Calculated properties

Calculations on rhombohedral Sc<sub>3</sub>VO<sub>6</sub> in R-3, no. 148 with r2SCAN+U yield a Curie transition temperature of 1.3 K, a mean-field ordering temperature of 2.0 K and a θ<sub>CW</sub> of 1.9 K.
With r2SCAN+rVV10, we obtain for monoclinic C<sub>2</sub>H<sub>12</sub>MoN<sub>6</sub>O<sub>4</sub> in P2<sub>1</sub>/m, no. 11 a ΔE(VB1–VB2) of 0.00 eV.
With r2SCAN+rVV10, we obtain for trigonal CsRbSeS in P3m1, no. 156 an average QTAIM charge of Cs of 0.78 e, an average QTAIM charge of Rb of 0.79 e, an average QTAIM charge of Se of -0.68 e and an average QTAIM charge of S of -0.89 e.
Calculations on monoclinic Nb<sub>4</sub>WRh in P2/m, no. 10 with r²SCAN yield a spectral reflectance R(λ) at 450 nm of 58 %, a spectral reflectance R(λ) at 550 nm of 64 %, a spectral reflectance R(λ) at 633 nm of 69 % and a spectral reflectance R(λ) at 650 nm of 69 %.
Calculations on monoclinic CoAuTe<sub>4</sub> in C2/m, no. 12 with r2SCAN+rVV10 yield an electron occupation of the 5p subshell per tellurium atom of 4.2 and a centre of gravity of the occupied Te 5p states with respect to the Fermi energy of -3.53 eV.
Calculations on stannite Cu<sub>2</sub>ZnGeTe<sub>4</sub> with r2SCAN+rVV10 yield a B/G of 2.16, a speed of sound (longitudinal) of 3.92 km s⁻¹, a shear wave velocity of 2.09 km s⁻¹, an average sound velocity of 2.34 km s⁻¹, a Debye temperature of 233 K and a theoretical minimum κ<sub>L</sub> of 0.50 W m⁻¹ K⁻¹.
Calculations on monoclinic Ga<sub>2</sub>Te<sub>2</sub>S in Cc, no. 9 with r2SCAN+rVV10 shifted to the HSE06 gap yield an index of refraction at 589 nm for light polarized 30° from the c-axis of 3.08, an index of refraction along b at a wavelength of 589 nm of 3.31 and a RI at 589 nm (vibration direction 59° from a) of 3.59.
With r2SCAN+rVV10, we obtain for monoclinic K<sub>3</sub>GdAs<sub>2</sub>S<sub>8</sub> in C2/c, no. 15 an occupied As 4s band center relative to the valence band maximum of -12.92 eV, an electron occupation of the 4p subshell per arsenic atom of 2.7, an electron occupation of the 3p subshell per sulfur atom of 4.7 and an occupied S 3p band center relative to the valence band maximum of -1.92 eV.
With r²SCAN, we obtain for monoclinic Mg<sub>4</sub>CuGa in C2/c, no. 15 an Im ε<sub>inter</sub> at ħω = 0.5 eV of 131, an Im ε<sub>inter</sub> at ħω = 0.75 eV of 77, an Im ε<sub>inter</sub> at ħω = 1 eV of 60, an Im ε<sub>inter</sub> at ħω = 1.25 eV of 47, an Im ε<sub>inter</sub> at ħω = 1.5 eV of 35 and an Im ε<sub>inter</sub> at ħω = 2 eV of 22.
Calculations on tetragonal Zr<sub>2</sub>NbGe<sub>2</sub> in P4/mbm, no. 127 with r²SCAN yield a bulk modulus B of 150 GPa.
With r2SCAN with HSE06 band edges, we obtain for iron at the scandium position (Fe<sub>Sc</sub>) in double perovskite Ca<sub>2</sub>ScSbO<sub>6</sub> (in the growth environment that most promotes this defect) (remark: further charges may be stable) a defect formation energy of the +2 charge state for E<sub>F</sub> at the valence band edge of -2.39 eV, a defect formation energy of the -1 charge state for E<sub>F</sub> at the valence band edge of 3.98 eV, a defect formation energy of the -2 charge state for E<sub>F</sub> at the valence band edge of 9.56 eV and a defect formation energy of the -3 charge state for E<sub>F</sub> at the valence band edge of 14.46 eV.
With GGA-PBEsol, we obtain for GaAl3SbAs3 in R3m (-1.2% uniaxial strain along [1-100]) a lowest Γ-point phonon frequency excluding acoustic modes (imaginary reported as negative) of 42.29 cm^-1.
With r2SCAN+rVV10 with HSE06 band edges, we obtain for a hexagonal lanthanum (0001) contact to cubic lanthanum aluminate (110) (remark: this method failed a lab check: a barrier's change between two metals on one substrate) a barrier height Φ<sub>Bn</sub> of 0.57 eV and a barrier height Φ<sub>Bp</sub> of 4.30 eV.
Calculations on orthorhombic Zr<sub>2</sub>AuAl in Pmmm, no. 47 with r²SCAN yield a modulus of the aluminum nuclear quadrupole coupling e²Qq/h of 8.07 MHz and a highest pure quadrupole resonance frequency of aluminum of 2.40 MHz.
With r²SCAN, we obtain for monoclinic Fe<sub>2</sub>CuTlSe<sub>2</sub>S<sub>2</sub> in P2 an enthalpy of formation of -0.47 eV/atom.
Calculations on rhombohedral La<sub>2</sub>Al<sub>3</sub>Ge in R-3m, no. 166 with r²SCAN yield a real part of the relative permittivity at 633 nm of -1.6 and an imaginary part of the relative permittivity at 633 nm of 25.